First-principles data

r2SCAN0 run on Ni₃O₆Te (space group R3) (remark: in its own antiferromagnetic order) finished: magnetic moment = 0.00 μB/formula unit
r2SCAN meta-GGA run on InRh₄Sb₃Sr₂ (space group P4̄m2) finished: magnetic moment = 0.59 μB/formula unit
r2SCAN meta-GGA run on AlCoFe₂ (space group P4/nmm) finished: magnetic moment = 6.2 μB/formula unit
LAK run on Al₄MnPd₂ (space group C2/m) (remark: another spin order may be lower) finished: magnetic moment = 3.68 μB/formula unit